Reported measurements

As measured, BaF2 (frankdicksonite, adiabatic, 298 K) is found to have a bulk modulus of 57.8 GPa. As measured, YBa2Cu4O8 (powder) is found to have a bulk modulus of 118 GPa.